monoclinic Pb4SSnTe4 in Cm, monoclinic by GGA-PBEsol → unit cell volume 624.7 Å³, number of formula units Z 2
monoclinic F2H5InN2 in Cm, monoclinic by HSE06+D3 → volume of the unit cell 186.4 Å³, number of atoms in the cell 20
HoRuB2 in Pnma by GGA-PBE → unit-cell volume (Z = 4) 197.9 Å³
tetragonal Ag2InO5Sb in P4mm, tetragonal by r²SCAN → volume of the unit cell (Z = 1) 129.7 Å³
orthorhombic S3SnZr in Pnma, orthorhombic by GGA-PBEsol → unit-cell volume (20 atoms) 459.5 Å³, volume per atom 22.98 Å³
orthorhombic Hg2O3Zn in Cmc2_1, orthorhombic by SevenNet-l3i5 (machine-learned potential) → unit-cell volume (24 atoms) 389.4 Å³
hcp silver by PET-OMat-S (machine-learned potential) → unit cell volume (2 atoms) 35.70 Å³
tetragonal Cu2GaTi3 in P4/mmm, tetragonal by r²SCAN → volume of the conventional unit cell 88.14 Å³, number of formula units Z 1
KLiTe in P4/nmm by GGA-PBEsol → unit cell volume (Z = 2) 174.7 Å³, volume per atom 29.12 Å³
RhF3 in R-3c by GGA-PBEsol → volume of the unit cell (hexagonal axes) 280.5 Å³, number of atoms in the cell 24, volume per atom 11.69 Å³
tetragonal Lu2Mg5Pr in I4/mmm, tetragonal by PET-OMat-S (machine-learned potential) → volume of the conventional unit cell (16 atoms) 416.9 Å³
cubic Laves phase Au2Bi by GGA-PBEsol → volume of the conventional unit cell (Z = 8) 506.5 Å³, volume per atom 21.11 Å³